Calculated properties

C$_7$H$_8$S in P2$_1$ (2 GPa) was studied in rVV10 (remark: doubtful: the cell isn't fully relaxed), where its hole conductivity effective mass (directional harmonic mean) equals 7.565 m_0.

K$_2$RbP in Fm$\bar{3}$m was studied in DFT (PBEsol) (remark: doubtful), where its hole conductivity effective mass (directional harmonic mean) equals 1.011 m_0.

Within TASK, Rb2TaNbO6 in Imm2 (under +2.25% shear between [010] and [100]) (remark: doubtful) is found to have a hole conductivity effective mass (directional harmonic mean) of 1.700 m_0.

Hf$_4$Cd$_3$MgN$_8$ in C2 was studied in revTPSS, where its hole conductivity effective mass (directional harmonic mean) equals 1.445 m_0.

Within DFT (PBEsol), Mg$_2$PdK$_2$Cl$_8$ in C2/m (remark: doubtful) is found to have a hole conductivity effective mass (directional harmonic mean) of 3.709 m_0.

LiSb3O8 in C2/m was studied in SCAN (remark: doubtful), where its hole conductivity effective mass (directional harmonic mean) equals 1.708 m_0.

Within SCAN+rVV10, MgPo in F$\bar{4}$3m is found to have a hole conductivity effective mass (directional harmonic mean) of 0.270 m_0.

TiLi$_4$S$_4$ in I$\bar{4}$2m was studied in r2SCAN meta-GGA, where its hole conductivity effective mass (directional harmonic mean) equals 1.918 m_0, its G$_{VRH}$ equals 14.84 GPa, its Young's modulus E in the Hill approximation equals 37.63 GPa, its elastic tensor component C$_{11}$ equals 60.09 GPa and its elastic tensor component C$_{12}$ equals 13.72 GPa.

Within r2SCAN meta-GGA, SnLiNO in R3m is found to have a hole conductivity effective mass (directional harmonic mean) of 0.898 m_0.

Rb4OBrI in No. 107 was studied in r2SCAN meta-GGA (remark: doubtful), where its hole conductivity effective mass (directional harmonic mean) equals 1.347 m_0.

KMgBiI6 in P312 was studied in r2SCAN+rVV10, where its hole conductivity effective mass (directional harmonic mean) equals 1.926 m_0.

Within r2SCAN meta-GGA, Cs$_2$SICl$_3$Br$_2$ in Fmm2 is found to have a hole conductivity effective mass (directional harmonic mean) of 1.129 m_0, a highest zone-center phonon frequency of the computed cell of 311.1 cm⁻¹ and an enthalpy of mixing ΔH$_{mix}$ from the I4/mmm end members Cs$_2$SCl$_4$Br$_2$ and Cs$_2$SI$_4$Br$_2$ of 14.12 meV atom⁻¹.

Within vdW-DF-cx, Se$_3$Te$_2$ in Cc is found to have a hole conductivity effective mass (directional harmonic mean) of 0.922 m_0.

Within DFT (PBEsol), CdPbSe$_2$ in P3m1 (remark: doubtful) is found to have a hole conductivity effective mass (directional harmonic mean) of 0.596 m_0.

Within r2SCAN meta-GGA, BaLi$_2$PH in Cmcm is found to have a hole conductivity effective mass (directional harmonic mean) of 0.436 m_0.

ZrSi4C5 in I-4 was studied in LAK (remark: doubtful), where its hole conductivity effective mass (directional harmonic mean) equals 1.365 m_0.

Within DFT (PBEsol), KAuH3 in I4/mmm is found to have a hole conductivity effective mass (directional harmonic mean) of 0.186 m_0, a G$_{VRH}$ of 15.04 GPa, a Young's modulus E in the Hill approximation of 36.55 GPa, an elastic tensor component C$_{11}$ of 40.25 GPa, an elastic tensor component C$_{12}$ of 9.28 GPa and an elastic tensor component C$_{13}$ of 12.18 GPa.

K$_2$TeBr$_4$ in I4/mmm was studied in DFT-LDA, where its hole conductivity effective mass (directional harmonic mean) equals 2.500 m_0, its G$_{VRH}$ equals 8.36 GPa, its Young's modulus E in the Hill approximation equals 21.41 GPa, its elastic tensor component C$_{11}$ equals 40.98 GPa and its elastic tensor component C$_{12}$ equals 11.67 GPa.

CuNCO in P2$_1$/m (-0.75% (001) biaxial strain) was studied in r2SCAN+D3(BJ) (remark: doubtful), where its hole conductivity effective mass (directional harmonic mean) equals 1.542 m_0.

Within TASK, C18H8Se4 in P21/c (on the lattice of C18H8S4) is found to have a hole conductivity effective mass (directional harmonic mean) of 1.109 m_0.

Within r2SCAN meta-GGA, K$_2$RbCs$_3$Sb$_2$ in P3m1 (remark: doubtful) is found to have a hole conductivity effective mass (directional harmonic mean) of 1.363 m_0.

Within r2SCAN meta-GGA, HgSnS$_2$ in P3m1 is found to have a hole conductivity effective mass (directional harmonic mean) of 0.567 m_0.

Bi$_2$Au$_2$NaRb$_3$ in Pm was studied in DFT (PBEsol) (remark: doubtful), where its hole conductivity effective mass (directional harmonic mean) equals 1.212 m_0.

Ga$_3$B$_2$P$_5$ in Imm2 was studied in r2SCAN+rVV10, where its hole conductivity effective mass (directional harmonic mean) equals 0.364 m_0.

Within r2SCAN+D3(BJ), CuC$_4$N$_3$ in Ima2 (remark: doubtful: it relaxed to a cell whose proportions differ from the given one's by over 8%) is found to have a hole conductivity effective mass (directional harmonic mean) of 1.434 m_0.

Within r2SCAN meta-GGA, HgBe$_3$S$_4$ in P$\bar{4}$3m (at the lattice parameters of Be$_3$HgSe$_4$) is found to have a hole conductivity effective mass (directional harmonic mean) of 0.493 m_0, a G$_{VRH}$ of 32.14 GPa, a Young's modulus E in the Hill approximation of 76.72 GPa, an elastic tensor component C$_{11}$ of 81.85 GPa and an elastic tensor component C$_{12}$ of 21.63 GPa.

Within AM05, HfSi$_5$N$_8$ in F$\bar{4}$3m is found to have a hole conductivity effective mass (directional harmonic mean) of 1.349 m_0.

SnRhTiLi in F$\bar{4}$3m (at the lattice parameters of LiZrRhSn) was studied in DFT (PBEsol) (remark: doubtful), where its hole conductivity effective mass (directional harmonic mean) equals 1.036 m_0.

Within AM05, LuCsCl$_2$Br$_2$ in R3m (2 GPa) is found to have a hole conductivity effective mass (directional harmonic mean) of 1.458 m_0.

Within r2SCAN+D3(BJ), C$_8$H$_8$N$_2$O$_2$ in C2/c (4.5 GPa) (remark: doubtful) is found to have a hole conductivity effective mass (directional harmonic mean) of 2.267 m_0.

CdZnPbSe4 in I-4 was studied in TPSS, where its hole conductivity effective mass (directional harmonic mean) equals 0.184 m_0.

CdZnSiO4 in P2/m was studied in DFT (PBEsol), where its hole conductivity effective mass (directional harmonic mean) equals 1.294 m_0 and its optical transition energy (median) equals 9.101 eV.